1. Mg(H2PO4)2·4H2O in P-1: r2SCAN+rVV10 ΔHf -1.61 eV atom⁻¹
2. W2ZrMoS8 in P3m1: r2SCAN+rVV10 ΔHf -1.10 eV atom⁻¹
3. La3Pd4Ge2Si2 in Immm: r2SCAN ΔHf -0.96 eV atom⁻¹
4. FeC3O3Se in P-1: r2SCAN+rVV10 ΔHf -0.65 eV atom⁻¹